Computed values

At the r²SCAN + spin-orbit coupling level, lithium actinium niobium nitride (LiAcNbN3) in C2/c, #15 shows a valence spin splitting of 0.00 meV, a valence spin splitting coefficient α of 0.00 eV Å, a conduction spin splitting of 0.00 meV and a conduction spin splitting coefficient α of 0.00 eV Å.
At the HSE06 + spin-orbit coupling level, holes in the valence band of Ba3Hf2O5S2 in I4/mmm, #139 shows a highest power factor over relaxation time (300 K) of 40 ×10¹⁰ W/(m K² s), a highest power factor over relaxation time (600 K) of 73 ×10¹⁰ W/(m K² s) and a highest power factor over relaxation time (900 K) of 92 ×10¹⁰ W/(m K² s).
According to DFT (r2SCAN), the (11-21) surface of zirconium iron gallium germanide (Zr3Fe3GaGe2) in P-62m, #189 (2 Ge termination above 2 Zr) has a work function of 4.3 eV.
According to DFT (r2SCAN), intermetallic Ba3Al5 in P63/mmc, #194 has a states at the Fermi level of 0.42 per eV per atom.
According to PBEsol+DMFT at 600 K with a fixed double counting, paramagnetic, manganese iron germanide (Mn2FeGe3) in P212121, #19 (double counting: fixed, bands: pbesol, kelvin: 600) has a paramagnet's gap by DMFT of 0.0 eV, a lasting local moment by DMFT of 2.06 μB and a largest instantaneous local moment along one axis by DMFT of 2.70 μB.
At the DFT (r2SCAN) level, intermetallic YPt2Al in P63/mmc, #194 shows a field gradient Vzz (Y) of -4.99 ×10²¹ V/m², a field gradient's asymmetry (Y) of 0.00, a field gradient Vzz (Al) of 2.92 ×10²¹ V/m², a field gradient's asymmetry (Al) of 0.00, a quadrupole coupling size (Al) of 10.4 MHz and a highest NQR line (Al) of 3.11 MHz.
At the DFT (r2SCAN) level, intermetallic Y2IrPtAl4 in Amm2, #38 shows a permittivity at 633 nm (ε1) of -2.1 and a permittivity at 633 nm (ε2) of 22.
At the DFT (PBEsol) level, CuO2F in C2221 shows a formation energy of -0.7 eV/atom.
According to rVV10, Si4H8N2S2 in C2/c, #15 has a calculated band gap of 2.8 eV.
According to r²SCAN and HSE06, EuB4O7 in Pmn21, #31 (remark: signs depend on the cell's orientation) has a piezoelectric stress coefficient (e15) of -0.35 C/m², a piezoelectric stress coefficient (e24) of -0.10 C/m², a piezoelectric stress coefficient (e31) of -0.68 C/m², a piezoelectric stress coefficient (e32) of -0.57 C/m² and a piezoelectric stress coefficient (e33) of -0.05 C/m².
According to G0W0@HSE06, copper magnesium iron oxide (Cu3MgFe2O8) in C2/m, #12 (start: HSE06) has a band gap by G0W0 from HSE06 of 1.24 eV, a least direct gap within one spin by G0W0 from HSE06 of 1.75 eV, a splitting of the conduction edge between the spins by G0W0 from HSE06 of 2.22 eV and a splitting of the valence edge between the spins by G0W0 from HSE06 of 0.52 eV.
According to DFT (PBEsol), Pb5Ti5O14 in P1 has a calculated band gap of 0.1 eV.